Computed values

## cubic Cs2NaAlF6 (Fm-3m)
HSE06 results
volume of the conventional unit cell (40 atoms): 651.7 Å³

## aluminum nitride
PBEsol results
volume of the conventional unit cell (4 atoms): 41.90 Å³

## Pb2TiNbO6 (#123)
HSE06 results
unit cell volume (10 atoms): 126.7 Å³
volume per atom: 12.67 Å³

## MgZrTiO5 (Amm2)
PBEsol results
volume of the conventional unit cell: 395.6 Å³
number of formula units Z: 4

## WPdNi6 (#123)
r²SCAN results
conventional cell volume: 92.90 Å³
number of formula units Z: 1

## thallium bismuth sulfide (#160)
r²SCAN results
unit cell volume (hexagonal axes, 12 atoms): 331.4 Å³

## rhodium germanide (#186)
PBE results
cell volume V: 82.81 Å³
number of atoms in the cell: 4

## GdWRu4Si3 (P4/nmm)
r²SCAN results
unit cell volume (Z = 2): 275.6 Å³
volume per atom: 15.31 Å³

## CdZnTe2 (Pmc21)
PBEsol results
cell volume: 247.2 Å³
number of formula units Z: 2

## MgHfTeO6 (#102)
r²SCAN results
unit cell volume: 208.6 Å³
number of formula units Z: 2
volume per atom: 11.59 Å³

## Nb2Fe3Co (#166)
PBEsol results
unit cell volume (hexagonal axes): 223.4 Å³
number of formula units Z: 3
volume per atom: 12.41 Å³

## seleninyl fluoride (#1)
LDA results
cell volume V: 55.47 Å³
number of formula units Z: 1
volume per atom: 13.87 Å³

## CsK3V4N8 (P-4m2)
PBEsol results
unit cell volume (16 atoms): 277.1 Å³
volume per atom: 17.32 Å³

## In2GaNSb2 (#156)
PET-OMat-S (machine-learned potential) results
unit-cell volume: 161.6 Å³
number of formula units Z: 1

## YCoHfN3 (#59)
r2SCANh results
conventional cell volume (Z = 4): 279.4 Å³

## C2H8CdCl2N4S2 (#31)
r2SCAN+rVV10 results
unit cell volume: 470.8 Å³
number of atoms in the cell: 38

## W2Cu3Co3 (#38)
PET-OMat-S (machine-learned potential) results
unit cell volume (Z = 2): 195.8 Å³

## AgSb (#63)
PBEsol results
unit cell volume (Z = 4): 174.6 Å³
volume per atom: 21.82 Å³

## CdGaPSe (#160)
PBEsol results
volume of the unit cell (hexagonal axes, 12 atoms): 284.1 Å³

## SrCrFeP2 (#119)
TPSS results
unit-cell volume: 172.4 Å³
number of atoms in the cell: 10

## TiGa2F8 (#12)
PBEsol results
unit cell volume: 297.4 Å³
number of formula units Z: 2

## Li2AuAgZn2 (#187)
SevenNet-l3i5 (machine-learned potential) results
conventional cell volume: 97.04 Å³
number of formula units Z: 1

## In8TiSi7O28 (Cm)
r2SCANh results
unit cell volume: 1064 Å³
number of atoms in the cell: 88

## CuMn2F6 (#150)
r²SCAN results
unit cell volume (27 atoms): 330.5 Å³

## PdPb2 (#140)
r²SCAN results
unit cell volume (12 atoms): 283.6 Å³

## Mg2Ta2V2O9 (P-3c1)
r²SCAN results
conventional cell volume (Z = 2): 327.9 Å³
volume per atom: 10.93 Å³

## LiAs3O4Cl2 (#7)
r2SCAN+rVV10 results
cell volume V: 323.8 Å³
number of atoms in the cell: 20
volume per atom: 16.19 Å³

## Sr2V3O9 (#9)
r2SCAN+U results
conventional cell volume: 740.9 Å³
number of atoms in the cell: 56

## chalcopyrite copper gallium diselenide
BEEF-vdW results
cell volume V: 372.8 Å³
number of atoms in the cell: 16
volume per atom: 23.30 Å³

## K3NaN4Cl2 (Cm)
PET-MAD-S 1.6 (machine-learned potential) results
volume of the conventional unit cell: 436.5 Å³
number of atoms in the cell: 20

## Ca2ZrTiO6 (P4/mmm)
r²SCAN results
cell volume (10 atoms): 127.4 Å³

## TaNbV4N6 (#38)
r²SCAN results
unit cell volume: 222.7 Å³
number of formula units Z: 2